## Ba2Au2SiAs in P-6m2
r2SCAN meta-GGA results
current spin polarization P (majority minus minority): 0.0 %

## Zn₂STe in P3m1, at 1 GPa
DFT (PBEsol) results
lowest ω_opt(Γ) (< 0 if imaginary): 47.50 cm⁻¹
isotropic average of the lattice thermal conductivity tensor at 300 K: 9.806 W/m·K
in-plane (⊥ c) lattice thermal conductivity at 300 K: 10.80 W/m·K
isotropic average of the lattice thermal conductivity tensor at 300 K in the absence of isotopic disorder: 10.21 W/m·K

## LiSiBO₄ in C222₁
DD-r2SCANH results
computed bandgap: 10.57 eV

## Fe₃Al₂Ge₃ in P4̄n2
DFT-LDA results
ΔHf: -0.27 eV atom⁻¹

## Na₂HF in P4/mmm
DFT (PBE) results
bulk modulus K: 33 GPa

## Mg₄CdZnN₄ in P4/mmm
the RPA on the volume (on PBEsol's orbitals) results
RPA atomic volume: 16.80 Å3/atom

## Ca₂In₂S₅ in P3̄m1
r2SCAN+rVV10 results
volumetric mass density: 3.48 g/cm^3
decomposition energy (negative if stable): 40 meV atom⁻¹
E_coh: 4.28 eV atom⁻¹

## LBO (LiB₃O₅)
G0W0 with the Bethe-Salpeter equation (from r2SCAN) results
computed Eg^opt (G0W0+BSE): 8.64 eV
G0W0-BSE energy of the first direct exciton: 8.64 eV
computed exciton binding energy Eb accounted for in the optical band gap: 1.37 eV
lab value: band gap 7.75 eV (298 K, direct)